Simulation summary

compound  space group  lab value  functional  remark  result
NiMoF6  Fm-3m  -  r2SCAN  -  largest local moment 1.73 μ_B; saturation magnetisation μ_0M_s 0.38 T; energy gain of the FM state over the most stable alternative spin configuration 7 meV per magnetic atom
Co₃H₃Te₂O₁₂  P1  -  r2SCAN+rVV10  the magnetic order is undecided  largest local moment 2.86 μ_B; saturation magnetisation μ_0M_s 0.25 T; energy gain of the FM state over the most stable alternative spin configuration 0.0 meV per magnetic atom
YNiO3  Pm-3m  YNiO3 (monoclinic perovskite, P21/c): ordered moment 0.7 μB (for Ni, Ni4+ site of charge-disproportionated structure)  PBE+U  -  largest local moment 1.24 μ_B; saturation magnetisation μ_0M_s 0.22 T; modulus of the electron spin polarization P(E_F) 100 %; energy gain of the FM state over the most stable alternative spin configuration 143 meV per magnetic atom
TcMnAs  P6̄2m  -  r2SCAN  -  largest local moment 3.83 μ_B; saturation magnetisation μ_0M_s 1.02 T; modulus of the electron spin polarization P(E_F) 75 %; energy gain of the FM state over the most stable alternative spin configuration 49 meV per magnetic atom
RbMn2S4  P2/m  -  PBE  -  largest local moment 2.43 μ_B; saturation magnetisation μ_0M_s 0.37 T; modulus of the electron spin polarization P(E_F) 100 %; energy gain of the FM state over the most stable alternative spin configuration -0.2 meV per magnetic atom
AgPdF6  P-1  -  r2SCAN  -  largest local moment 0.55 μ_B; saturation magnetisation μ_0M_s 0.00 T; energy gain of the FM state over the most stable alternative spin configuration -1 meV per magnetic atom
Mn7SiO12  P42/nmc  -  HSE06  -  largest local moment 4.39 μ_B; saturation magnetisation μ_0M_s 1.63 T; energy gain of the FM state over the most stable alternative spin configuration 5 meV per magnetic atom
RhRuO₄  P2₁/c  -  r2SCAN  -  largest local moment 0.52 μ_B; saturation magnetisation μ_0M_s 0.00 T; modulus of the electron spin polarization P(E_F) 0.0 %; energy gain of the FM state over the most stable alternative spin configuration -22.3 meV per magnetic atom